r2SCAN gives KAc(CN2)2 (I422) an average electron effective mass of 0.67 m₀.

LDA gives C9H3Cl2NO2S (C2/c) (at a pressure of 4.5 GPa) an average electron effective mass of 4.18 m₀.

r2SCAN predicts that Li3(N2H4)(BH4)3 (P21) has an average electron effective mass of 1.00 m₀.

r2SCAN+U predicts that NiAl2TeO6 (C2/c) has an average electron effective mass of 1.80 m₀.

r2SCAN gives gallium niobate (C2/m) (+1.5% strain along [100], no Poisson relaxation) an average electron effective mass of 1.87 m₀.

rMS-RPBEl gives LiICl2 (R-3m) (remark: doubtful: it relaxed to a cell whose proportions differ from the given one's by over 8%) an average electron effective mass of 5.21 m₀.

r2SCAN predicts that Fr2Li2Hg2Te3Se (C2) has an average electron effective mass of 0.14 m₀.

r2SCAN+rVV10 gives Cs2Rb2OCl2 (I4/mmm) an average electron effective mass of 0.46 m₀.

r2SCAN+rVV10 gives Cs3LaTm2Se6 (C2/m) an average electron effective mass of 0.50 m₀.

MS1 gives Nb3VO10 (Pm) (remark: doubtful) an average electron effective mass of 1.28 m₀.

r2SCAN predicts that RaBi2O6 (P-31m) has an average electron effective mass of 0.44 m₀.

r2SCAN gives Zn3SbI3 (Pm) an average electron effective mass of 0.19 m₀.